[PET-OMAD-S (machine-learned potential)] PbSi3 (Fmm2): unit cell volume = 409.6 Å³, number of atoms in the cell = 16
[DFT (LDA)] Pb2Ge2TeSe3 (Cm): conventional cell volume = 423.7 Å³, number of formula units Z = 2, volume per atom = 26.48 Å³
[mBEEF] Ni2AgAl3 (P3m1): unit cell volume (Z = 1) = 82.40 Å³
[DFT-r2SCAN] Al11ZnAgCa3Te20 (P1): unit-cell volume = 1154 Å³, number of atoms in the cell = 36
[DFT (LDA)] ZnTe (R-3m): unit cell volume (hexagonal axes) = 315.4 Å³, number of formula units Z = 6, volume per atom = 26.29 Å³
[DFT-PBE] Be2SeS (P-4m2): cell volume = 63.60 Å³, number of atoms in the cell = 4, volume per atom = 15.90 Å³
[DFT-r2SCAN] PuY2K3O6 (C2/m): cell volume = 395.3 Å³, number of formula units Z = 2
[DFT-PBEsol] CaH4O2BrCl (Cm): unit cell volume (18 atoms) = 314.6 Å³
[DFT-PBEsol] SnInSb (F-43m): cell volume = 372.0 Å³, number of formula units Z = 4
[DFT-PBEsol] InSn (Fd-3m): unit-cell volume (Z = 16) = 824.1 Å³
[DFT-PBEsol] AlB2-type YB2: unit cell volume (3 atoms) = 35.48 Å³, volume per atom = 11.83 Å³
[DFT (LDA)] GeBiSbSe4 (R3m): unit-cell volume (hexagonal axes, 21 atoms) = 541.9 Å³
[PET-OMAD-S (machine-learned potential)] matlockite PbFCl: unit cell volume = 119.2 Å³, number of formula units Z = 2
[DFT-PBEsol] Al4Rh3Cu (Pmmm): unit cell volume = 104.9 Å³, number of atoms in the cell = 8
[DFT (LDA)] vaterite CaCO3 (Ama2 model): unit-cell volume (20 atoms) = 227.0 Å³
[PBEsol+U] Zr2LaKO6 (P4/mmm): unit cell volume = 139.0 Å³, number of atoms in the cell = 10, volume per atom = 13.90 Å³